Simulation summary

| Formula | Symmetry | Functional | Result |
|---|---|---|---|
| Zr₄Ge₃As₄Te | Pmm2 | DFT (r2SCAN) | unit cell volume 236.4 Å³; number of atoms in the cell 12 |
| Gd2Pd4Si3Ge | Amm2 | SevenNet-0 (machine-learned potential) | unit cell volume 356.5 Å³; number of atoms in the cell 20 |
| InAlP₂ | Pmmn | DFT (PBEsol) | unit cell volume 145.4 Å³; number of formula units Z 2; volume per atom 18.18 Å³ |
| GaN | P-6m2 | rev-vdW-DF2 | unit cell volume (4 atoms) 54.55 Å³; volume per atom 13.64 Å³ |
| BaSnN₂ | I4̄2d | hybrid DFT (HSE06) | unit cell volume 294.8 Å³; number of formula units Z 4 |
| Ag₂Hg₂SiSe₃S₂ | C2 | DFT (r2SCAN) | unit cell volume (Z = 2) 499.0 Å³ |
| KF₃ | P4/mbm | r2SCAN+rVV10 | unit cell volume (Z = 2) 121.3 Å³; volume per atom 15.16 Å³ |
| Cr3SnGe2 | P6/mmm | DFT (PBEsol) | unit cell volume 93.39 Å³; number of atoms in the cell 6 |
| Cu₂TiO₄ | P2 | DFT (r2SCAN) | unit cell volume 739.2 Å³; number of atoms in the cell 70 |
| TaNbC₂ | P4/mmm | MACE-MPA-0 (machine-learned potential) | unit cell volume 45.24 Å³; number of formula units Z 1; volume per atom 11.31 Å³ |
| Ru₂AgNiAl₄ | P4mm | WC | unit cell volume (Z = 1) 109.7 Å³ |
| huntite-type YGa3(BO3)4 | R32 | DFT (r2SCAN) | unit cell volume (hexagonal axes) 574.8 Å³; number of formula units Z 3; volume per atom 9.580 Å³ |